Computed values

With r²SCAN, we obtain for YGa₆/GaN(0001) an interface energy E_int of 1.31 J/m2.
With r²SCAN, we obtain for Yb₃Ge₅/Si(111) an interface energy E_int of 0.123 J/m2.